Simulation summary

crystal & symmetry & functional & result \\
\hline
α-Rh$_{2}$As & - & SCAN & cell volume V (12 atoms) 183.0 Å³; volume per atom 15.25 Å³ \\
W$_{2}$NiP$_{3}$ & C2/m & DFT-r2SCAN & cell volume V 336.0 Å³; number of formula units Z 4; volume per atom 14.00 Å³ \\
MgZn2-type TiZn$_{2}$ & - & DFT-r2SCAN & cell volume V (Z = 4) 177.1 Å³ \\
LiYPdSn & F-43m & MS2 & cell volume V (Z = 4) 298.3 Å³ \\
ZrW$_{2}$S$_{5}$Se & Cm & DFT (LDA) & cell volume V 335.7 Å³; number of atoms in the cell 18 \\
CaPuO$_{4}$ & R-3m & DFT-r2SCAN & cell volume V (hexagonal axes) 226.4 Å³; number of atoms in the cell 18; volume per atom 12.58 Å³ \\
Ag$_{2}$PdO$_{2}$ & Immm & r2SCAN+D4 & cell volume V (10 atoms) 134.2 Å³ \\
Cd3HgS2Te2 & R3m & DFT (LDA) & cell volume V (hexagonal axes) 692.9 Å³; number of formula units Z 3; volume per atom 28.87 Å³ \\
BaSrCoVO6 & F-43m & WC & cell volume V 450.3 Å³; number of formula units Z 4 \\
Sc$_{3}$Fe$_{2}$Si$_{3}$ & Cmcm & DFT-r2SCAN & cell volume V 512.3 Å³; number of atoms in the cell 32; volume per atom 16.01 Å³ \\
PbCdSn$_{2}$TeSe$_{3}$ & Fmmm & DFT-r2SCAN & cell volume V (64 atoms) 1795 Å³ \\
CdHgSe$_{2}$ & R3m & DFT-PBEsol & cell volume V (hexagonal axes) 343.5 Å³; number of formula units Z 3 \\
Ca2(O2)(OH)2 & R-3m & DFT-r2SCAN & cell volume V (hexagonal axes) 286.6 Å³; number of formula units Z 3 \\
MgAu$_{4}$Sn & F-43m & MACE-MPA-0 (machine-learned potential) & cell volume V 496.7 Å³; number of formula units Z 4 \\
Na$_{2}$ZnGe$_{2}$S$_{6}$ & Cc & revPBE+D3 & cell volume V (Z = 4) 968.9 Å³ \\
U$_{2}$Co$_{6}$Al$_{19}$ & C2/m & DFT-r2SCAN & cell volume V 1641 Å³; number of atoms in the cell 108 \\
CaSnO$_{2}$S & P4mm & DFT-PBEsol & cell volume V 84.65 Å³; number of atoms in the cell 5 \\
MgV$_{2}$O$_{3}$ & P-3m1 & r2SCAN+U & cell volume V (6 atoms) 58.74 Å³ \\
Co$_{4}$AlFe$_{3}$ & Im-3m & EAM (force field) & cell volume V (16 atoms) 187.1 Å³; volume per atom 11.69 Å³ \\
Ag$_{2}$HgGeS$_{4}$ & Pna2$_{1}$ & DFT-r2SCAN & cell volume V 741.1 Å³; number of formula units Z 4 \\
NiCu2Au2 & C2/m & DFT-r2SCAN & cell volume V 137.4 Å³; number of formula units Z 2 \\
Pb3Si & P-4m2 & DFT-r2SCAN & cell volume V 142.7 Å³; number of formula units Z 1 \\
Ti$_{4}$NbMoSi$_{2}$ & Pm & DFT-r2SCAN & cell volume V 123.4 Å³; number of formula units Z 1; volume per atom 15.42 Å³ \\
HfAuAg$_{2}$ & I4/mmm & DFT-PBEsol & cell volume V 140.0 Å³; number of formula units Z 2; volume per atom 17.50 Å³ \\
CdZrO3 & R-3 & DFT-PBEsol & cell volume V (hexagonal axes, Z = 6) 394.7 Å³ \\
KCa$_{6}$O$_{6}$(O$_{2}$) & P-1 & DFT-r2SCAN & cell volume V 901.2 Å³; number of formula units Z 4; volume per atom 15.02 Å³ \\
Ta$_{4}$Ni$_{2}$Rh$_{3}$Ir$_{7}$ & P-4m2 & DFT-r2SCAN & cell volume V (Z = 1) 229.0 Å³ \\
AgCuZnSiSe$_{4}$ & I-4 & PET-OMat-S (machine-learned potential) & cell volume V (16 atoms) 373.2 Å³; volume per atom 23.33 Å³ \\
FePd3Al4 & P4/mmm & DFT-r2SCAN & cell volume V 109.2 Å³; number of formula units Z 1 \\
Li$_{3}$Zn & Fm-3m & MACE-MPA-0 (machine-learned potential) & cell volume V (16 atoms) 266.7 Å³ \\
GaAl$_{14}$Ge & Amm2 & DFT-r2SCAN & cell volume V 516.5 Å³; number of atoms in the cell 32 \\
ScTiSnN & P-3m1 & DFT-r2SCAN & cell volume V 125.2 Å³; number of atoms in the cell 8 \\